Calculated properties

Task: estimate the r2SCAN + SOC result for holes in Mg2BaO3 [Immm].
Answer: Seebeck coefficient at 900 K (doping 1e+18 per cm³) 797 μV/K, Seebeck coefficient at 900 K (doping 1e+19 per cm³) 599 μV/K, Seebeck coefficient at 900 K (doping 1e+20 per cm³) 406 μV/K and Seebeck coefficient at 900 K (doping 1e+21 per cm³) 240 μV/K

Task: estimate the r2SCAN + SOC result for holes in AlDy3C [Pm-3m] (remark: The undoped crystal's own electrons and holes change the coefficient by 10 μV/K or more up to 10²⁰ per cm³ at 300 K, up to 10²¹ at 600 K and up to 10²¹ at 900 K, and the second set's often at heavier doping and lower temperature too. Those values, of which some even have their sign reversed, hang on the overlap, and on giving electrons and holes the same relaxation time. r2SCAN can close a real gap. In the DFT code and without spin-orbit coupling, HSE06 gives these bands no gap).
Answer: Seebeck coefficient at 900 K (doping 1e+18 per cm³) -18 μV/K, Seebeck coefficient at 900 K (doping 1e+19 per cm³) -16 μV/K, Seebeck coefficient at 900 K (doping 1e+20 per cm³) -2 μV/K and Seebeck coefficient at 900 K (doping 1e+21 per cm³) 92 μV/K

Task: estimate the r2SCAN + SOC result for n-type carriers in CdCuAgSiSe4 [I-4] (remark: The undoped crystal's own electrons and holes change the coefficient by 10 μV/K or more up to 10¹⁸ per cm³ at 900 K, and the second set's often at heavier doping and lower temperature too. Those values hang on the gap, and on giving electrons and holes the same relaxation time. r2SCAN usually makes a gap too narrow. HSE06 gives these bands a gap of 1.32 eV).
Answer: Seebeck coefficient at 900 K (doping 1e+18 per cm³) -300 μV/K, Seebeck coefficient at 900 K (doping 1e+19 per cm³) -189 μV/K and Seebeck coefficient at 900 K (doping 1e+20 per cm³) -76 μV/K

Q: What does r2SCAN + SOC give for n-type carriers in PbAg2O2 [C2/c]?
A: The Seebeck coefficient at 900 K (doping 1e+18 per cm³) is -580 μV/K, the Seebeck coefficient at 900 K (doping 1e+19 per cm³) is -383 μV/K, the Seebeck coefficient at 900 K (doping 1e+20 per cm³) is -200 μV/K and the Seebeck coefficient at 900 K (doping 1e+21 per cm³) is -99 μV/K.